| compound | space group | functional | result |
|---|---|---|---|
| Mn5Pd4Au | P4/mmm | r²SCAN | unit cell volume 150.4 Å³; number of formula units Z 1 |
| Cd2ZnSeTe2 | I-4m2 | r²SCAN | unit cell volume (Z = 2) 369.7 Å³ |
| Hf4S3Se2Te3 | P3m1 | r²SCAN+rVV10 | unit cell volume 311.9 Å³; number of formula units Z 1 |
| BaSnO3 (barium tin oxide) | R-3 | PBEsol | unit cell volume (hexagonal axes) 485.7 Å³; number of formula units Z 6; volume per atom 16.19 Å³ |